[PBEsol+DMFT] Fe3Ge (space group Cmcm): linear specific heat coefficient γ = 97.80 mJ/(mol K²)
[PBEsol+DMFT] Co3Ni (space group P-6m2), at 16 GPa: linear specific heat coefficient γ = 45.56 mJ/(mol K²)
[PBEsol+DMFT] Ti2Co4CuAg (space group P4/mmm), at 10 GPa (remark: doubtful: the k-mesh, or the interpolation on it, may be too coarse): linear specific heat coefficient γ = 48.576 mJ/(mol K²)
[PBEsol+DMFT] Ba3CuAg2O6 (space group C2/m): linear specific heat coefficient γ = 6.84 mJ/(mol K²)
[PBEsol+DMFT] Pd2Ni (space group I4/mmm), (001) surface plane, 16.3 Å film: linear specific heat coefficient γ = 36.18 mJ/(mol K²)
[PBEsol+DMFT] Ta3Mo (space group P2_1/m): linear specific heat coefficient γ = 8.936 mJ/(mol K²)
[PBEsol+DMFT] TiTa3 (space group C2/m): linear specific heat coefficient γ = 15.792 mJ/(mol K²)
[PBEsol+DMFT] VZrPtS6 (space group P3m1): linear specific heat coefficient γ = 40.860 mJ/(mol K²)